{"formula": "Y3Zn2Al7", "sg": "R-3m", "xc": "r2SCAN", "lattice constant a [Å]": 5.523, "lattice constant c [Å]": 25.73}